[DFT-HSE06] SnSc6Si2Te3 in C2/m, monoclinic: unit cell volume = 573.4 Å³, number of atoms in the cell = 24
[DFT-PBEsol] MnRhAsBi in P3m1, trigonal: unit cell volume = 76.72 Å³, number of atoms in the cell = 4
[DFT-PBEsol] TiNb2AlC2 in P3m1: unit cell volume = 155.2 Å³, number of atoms in the cell = 12, volume per atom = 12.93 Å³
[DFT-PBEsol] Al4Ga2Ba in Cmmm, orthorhombic: unit cell volume (14 atoms) = 288.9 Å³, volume per atom = 20.63 Å³
[r²SCAN+rVV10] HgAgTlTe2 in Pnma, orthorhombic: unit cell volume = 593.4 Å³, number of atoms in the cell = 20, volume per atom = 29.67 Å³
[DFT-PBEsol] AlYLaMg in P4_2/mmc, tetragonal: unit cell volume = 208.7 Å³, number of atoms in the cell = 8
[SevenNet-0 (machine-learned potential)] Sc3InGaN5 in I4mm: unit cell volume = 229.3 Å³, number of atoms in the cell = 20
[DFT-r2SCAN] CaC2 in I4/mmm, tetragonal: unit cell volume (6 atoms) = 95.57 Å³
[PET-OMat-S+D3(BJ) (machine-learned potential)] B4N3P in P-6m2, hexagonal: unit cell volume = 86.08 Å³, number of atoms in the cell = 8
[PET-OMAD-S (machine-learned potential)] rock-salt AlP in Fm-3m: unit cell volume = 127.0 Å³, number of formula units Z = 4, volume per atom = 15.88 Å³
[DFT-PBEsol] HfScN2 in R-3m, rhombohedral: unit cell volume (hexagonal axes) = 135.0 Å³, number of atoms in the cell = 12
[DFT-r2SCAN] AgLuLa2 in I4/mmm, tetragonal: unit cell volume = 476.1 Å³, number of atoms in the cell = 16